compound & space group & system & theory & remark & result \\
\hline
B$_{4}$Os$_{4}$Pr & #86 & - & r2SCAN & - & elastic constant (C11) 377 GPa; elastic constant (C12) 216 GPa; elastic constant (C13) 191 GPa; elastic constant (C33) 491 GPa; elastic constant (C44) 128 GPa; elastic constant (C66) 133 GPa \\
AlCoRu & #156 & - & PBEsol+SOC & - & net magnetic moment 0.47 μB/atom \\
NbZn & #123 & - & r2SCAN & - & field gradient Vzz (Nb) 6.62 ×10²¹ V/m²; field gradient's asymmetry (Nb) 0.00; quadrupole coupling size (Nb) 51.2 MHz; highest NQR line (Nb) 8.54 MHz; field gradient Vzz (Zn) -4.81 ×10²¹ V/m²; field gradient's asymmetry (Zn) 0.00 \\
Ca$_{2}$Co$_{2}$NSi & #71 & -0.5% isotropic strain within the (010) plane & MACE-MPA-0 (machine-learned potential) & - & volume 16.1 Å³/atom \\
GaAs & - & Ge migration by the interstitial mechanism, zinc-blende, charge 0 & HSE06 & - & migration barrier (in all three dimensions) 0.80 eV \\
As$_{20}$Si$_{9}$Te$_{41}$Se$_{30}$ glass & - & - & r2SCAN+rVV10 & a learned potential made the glass & density 4.756 g/cm³; Young's modulus 16.824 GPa; mean coordination 2.440; mean bond length 2.536 Å; formation energy -0.043 eV/atom \\
Cs$_{5}$HI$_{4}$ & #79 & - & r2SCAN+rVV10 & - & mean Bader basin volume (Cs) 42.9 Å³; mean Bader basin volume (H) 27.3 Å³; mean Bader basin volume (I) 63.0 Å³ \\
Al$_{4}$Pt$_{4}$Ta$_{3}$V & #215 & - & HISS & - & volume 17.7 Å³/atom \\